When BiTe<sub>2</sub>BrO<sub>5</sub> (space group Cm, no. 8) is calculated with r2SCAN+rVV10, the formation energy is -1.12 eV per atom.
When AlCs<sub>3</sub>H<sub>4</sub>I<sub>2</sub> (space group P4/nbm, no. 125) is calculated with r²SCAN, the ρ<sub>calc</sub> is 3.61 g cm⁻³, the decomposition energy (negative if stable) is 17 meV per atom and the cohesive energy of the solid is 2.62 eV per atom.
When LiBC2 (space group Cmcm) is calculated with r²SCAN, the V/N is 8.2 Å³/atom.
When GaBN<sub>2</sub> (space group I-42d, no. 122) is calculated with r²SCAN, the effective mass of electrons is 0.38 m_0.
When Ti3Ni16Ru4P6 (space group R3m) is calculated with r²SCAN, the √⟨v_F²⟩ is 1.01 10⁵ m/s.
When CdBaSiSe<sub>4</sub> (space group Ama2, no. 40) is calculated with HSE, the calculated minimum direct band gap is 3.05 eV.
When AlCuIr<sub>2</sub> (space group P4/mmm, no. 123) is calculated with GGA-PBEsol, the V/N is 13.0 Å³/atom.
When Al<sub>7</sub>PdBa<sub>2</sub> (space group P4mm, no. 99) is calculated with r²SCAN, the ρ<sub>calc</sub> is 4.12 g cm⁻³, the decomposition energy (negative if stable) is 37 meV per atom, the cohesive energy of the solid is 3.72 eV per atom and the DOS(E<sub>F</sub>) is 0.40 per eV per atom.
We ran r²SCAN on Cr<sub>5</sub>NaSe<sub>8</sub> (space group C2/m, no. 12) and found that its V/N is 20.9 Å³/atom.
When AgLaGeS<sub>4</sub> (space group Ama2, no. 40) is calculated with r2SCAN+rVV10, the formation energy is -1.15 eV per atom.
Experimentally, BeSe (F-43m) has a band gap of 4.3 eV (adamantine, 300 K). We ran HSE06@PBE on B3 BeSe and found that its calculated E<sub>gap</sub> is 3.44 eV.
When ZnCdSi<sub>2</sub>As<sub>4</sub> (space group I-4, no. 82) is calculated with r2SCAN+rVV10, the max(⟨m<sub>e</sub>*⟩, ⟨m<sub>h</sub>*⟩) is 0.42 m_0.